- tetragonal ScPO$_4$ (space group I4$_1$/a): DD-r2SCANH DD-r²SCANH E$_g$(min. direct) − E$_g$(fundamental) 0.12 eV
- pyrite-type GeN$_2$: DD-r2SCANH with spin-orbit coupling DD-r²SCANH E$_g$(min. direct) − E$_g$(fundamental) 0.51 eV
- orthorhombic Ba$_3$P$_4$ (space group Fdd2): DD-r2SCANH with spin-orbit coupling DD-r²SCANH E$_g$(min. direct) − E$_g$(fundamental) 0.00 eV
- orthorhombic MgGe$_2$F$_6$ (space group Pmn2$_1$): DD-r2SCANH with spin-orbit coupling DD-r²SCANH E$_g$(min. direct) − E$_g$(fundamental) 0.02 eV
- monoclinic Ga$_2$TlI$_3$ (space group P2$_1$/m): DD-r2SCANH with spin-orbit coupling DD-r²SCANH E$_g$(min. direct) − E$_g$(fundamental) 0.00 eV
- triclinic CdMgSi$_2$As$_2$P$_2$ (space group P1): DD-r2SCANH with spin-orbit coupling DD-r²SCANH E$_g$(min. direct) − E$_g$(fundamental) 0.00 eV
- BaCaMgWN4 (space group P-1): DD-r2SCANH with spin-orbit coupling DD-r²SCANH E$_g$(min. direct) − E$_g$(fundamental) 0.00 eV
- SrSnGeO5 (space group C2/c): DD-r2SCANH with spin-orbit coupling DD-r²SCANH E$_g$(min. direct) − E$_g$(fundamental) 0.08 eV